Computed values

Compound, Space group, Method, Average linear CTE at 300 K [×10⁻⁶ K⁻¹], Grüneisen γ(300 K), Cp (300 K) [J/(mol K)], Entropy at 298.15 K [J/(mol K)]
cubic PtTiSi, "F-43m, #216", r2SCAN meta-GGA, 6.271, 1.555, 67.11, 77.85
tetragonal ZrGeO₄, "I4₁/a, #88", PET-OMAD-S (machine-learned potential), 4.942, 1.101, 109.50, 97.14